Calculated properties

Crystal & Space group & Case & Method & Remark & Result \\
\hline
orthorhombic BaAg6O4 & No. 52 & at T = 300 K & DFT-r2SCAN & - & phonon thermal conductivity along the a axis 0.51 W/m-K; b-axis lattice thermal conductivity 0.58 W/m-K; c-axis lattice thermal conductivity 0.62 W/m-K \\
Na3Li2ReO6 & C2/m & - & DFT-r2SCAN & - & E_hull 11 meV atom⁻¹; cohesive energy Ec 4.58 eV/atom; ρ 4.88 g cm⁻³; formation energy per atom including spin-orbit coupling -1.989 eV/atom \\
LuTa3O9 & P21/m & holes & HSE06+SOC & - & thermopower at 300 K for a doping level of 1e+18 cm⁻³ 726 μV/K; thermopower at 300 K for a doping level of 1e+19 cm⁻³ 528 μV/K; thermopower at 300 K for a doping level of 1e+20 cm⁻³ 332 μV/K; thermopower at 300 K for a doping level of 1e+21 cm⁻³ 153 μV/K \\
tetragonal TaNbNiPd & No. 99 & - & DFT-r2SCAN & - & electric field gradient Vzz at Ta 8.78 ×10²¹ V/m²; EFG asymmetry parameter η at the Ta site 0.00; magnitude of e²qQ/h at the Ta site 673 MHz; highest pure quadrupole resonance frequency of tantalum 144 MHz; electric field gradient Vzz at Nb 1.89 ×10²¹ V/m²; EFG asymmetry parameter η at the Nb site 0.00 \\
rhombohedral Al2GaSb3 & No. 146 & - & optB88-vdW & - & volume per atom 30.3 A^3/atom \\
monoclinic K3NaNp2O6 & No. 15 & - & r2SCAN+U & - & net magnetic moment μ 0.50 μB/atom \\
tetragonal ordered Cd0.2Zn0.8O & No. 139 & ε_biax = -2% in the (001) plane & MACE-MPA-0 (machine-learned potential) & - & volume per atom 10.8 A^3/atom \\
SmErNCl3 & C2/m & - & r2SCAN+rVV10 shifted to the HSE06 gap & 4f levels left out & absorption threshold for vertical transitions at α = 1 μm⁻¹ 4.00 eV; calculated optical absorption onset relative to Eg 0.90 eV; absorption threshold for vertical transitions at α = 10 μm⁻¹ 4.67 eV; direct absorption coefficient at 589 nm 0.00 per μm; ideal solar cell efficiency for a 0.5 μm thick absorber with direct absorption only 0.0 % \\
monoclinic LaAs2P & No. 6 & at T = 600 K & DFT-r2SCAN & - & cubic-to-harmonic force ratio in percent at classical thermal displacements 26; 4ph percentage of the scattering rate of heat-carrying modes 11; percentage of κ_lat carried by phonon coherences 2 \\
beta-tin monoselenide & No. 63 & Sn on the Se site (Sn_{Se}) & r2SCAN+rVV10 with HSE06 band edges & By its imaginary polar vibration the perfect crystal would distort at 0 K, and these numbers are for the undistorted form & number of unpaired electrons per defect of charge +2 0.00; number of unpaired electrons per defect of charge 0 0.00; number of unpaired electrons per defect of charge -1 1; number of unpaired electrons per defect of charge -2 0.00 \\
CsFeS2 & Immm & - & r2SCAN+rVV10 & - & calculated lowest direct bandgap 1.60 eV \\
monoclinic La3AuTe2 & No. 12 & - & r2SCAN+rVV10 & - & bulk modulus K 58 GPa \\
monoclinic SrLaO & No. 12 & - & r2SCAN+rVV10 & - & d ln M/d ln V -0.30; bulk modulus of elasticity 23.2 GPa \\
monoclinic AsSe2 & No. 5 & Cl atom occupying a Se lattice site (Cl_{Se}), 4c (0.17, 0.79, 0.85) & r2SCAN+rVV10 with HSE06 band edges & - & 0–0 transition energy for hole capture starting from charge state 0 0.97 eV; dFC (hole capture, initial charge state 0) 0.66 eV; average phonon energy ⟨ħω⟩ for hole trapping at a defect of charge 0 11 meV; HR factor S, lower limit (h⁺ capture, charge state 0) 59.3; classical hole capture barrier from the configuration coordinate diagram (initial charge 0) 0.04 eV \\
rhombohedral palladium monotelluride (PdTe) & No. 160 & - & DFT-r2SCAN & - & Pd 4d orbital occupancy per atom 9.2; occupied Pd 4d band center relative to the Fermi level -3.46 eV; Te 5s orbital occupancy per atom 1.8; occupied Te 5s band center relative to the Fermi level -12.03 eV; Te 5p orbital occupancy per atom 4.1; occupied Te 5p band center relative to the Fermi level -3.80 eV \\
trigonal RbPuSnCl6 & No. 149 & - & r2SCAN+rVV10 & - & μ_Pu 4.71 μ_B \\